Ba2LaPaO6 (P21/c) | r2SCAN | mean phonon frequency (Ba) 95 cm-1 | mean phonon frequency (La) 140 cm-1 | mean phonon frequency (Pa) 154 cm-1 | mean phonon frequency (O) 311 cm-1
Au1 Ba1 P1 Sr1 (F-43m) | r2SCAN+rVV10 | mean phonon frequency (Ba) 87 cm-1 | mean phonon frequency (Sr) 95 cm-1 | mean phonon frequency (Au) 50 cm-1 | mean phonon frequency (P) 170 cm-1
O6 Sn2 Zr1 (P-31m) | r2SCAN | mean phonon frequency (Zr) 209 cm-1 | mean phonon frequency (Sn) 214 cm-1 | mean phonon frequency (O) 449 cm-1
Cu1 Ga1 Se3 Zn1 (Cm) | r2SCAN | mean phonon frequency (Cu) 121 cm-1 | mean phonon frequency (Zn) 145 cm-1 | mean phonon frequency (Ga) 173 cm-1 | mean phonon frequency (Se) 162 cm-1